We ran GAM on YPt3Ge (space group #99) and found that its cell volume V (Z = 1) is 99.28 Å³.
When Cd3SeTe2 (space group #44) is calculated with PET-MAD-S 1.6 (machine-learned potential), the cell volume V (12 atoms) is 396.3 Å³.
We ran PET-OMat-S (machine-learned potential) on CaSc2Pt3 (space group #123) and found that its cell volume V is 115.6 Å³, its number of formula units Z is 1 and its volume per atom is 19.27 Å³.
When GdV(PO4)2 (space group C2) is calculated with r²SCAN+U, the cell volume V (24 atoms) is 286.3 Å³ and the volume per atom is 11.93 Å³.
When Si2H2S3 (space group #62) is calculated with HSE06+D3, the cell volume V (Z = 4) is 500.9 Å³ and the volume per atom is 17.89 Å³.
When ZrCd (space group #129) is calculated with r²SCAN, the cell volume V is 87.24 Å³, the number of formula units Z is 2 and the volume per atom is 21.81 Å³.
We ran r²SCAN+U on Li2NiPdO4 (space group #10) and found that its cell volume V is 73.20 Å³ and its number of atoms in the cell is 8.
When SrGeF6 (space group Fm-3m) is calculated with rev-vdW-DF2, the cell volume V (32 atoms) is 611.1 Å³ and the volume per atom is 19.10 Å³.
We ran PBE on ordered PtGe0.5Si0.5 (space group #26) and found that its cell volume V is 129.4 Å³, its number of atoms in the cell is 8 and its volume per atom is 16.17 Å³.
We ran PBEsol on Ba2ZnBi2 (space group #72) and found that its cell volume V (20 atoms) is 727.2 Å³.
We ran CHGNet 0.3.0 (machine-learned potential) on BaHfTa2O8 (space group P-3m1) and found that its cell volume V is 223.7 Å³ and its number of atoms in the cell is 12.
We ran PET-OMAD-S+D3(BJ) (machine-learned potential) on Hg2Zn4SeTe5 (space group P3m1) and found that its cell volume V (Z = 1) is 336.6 Å³.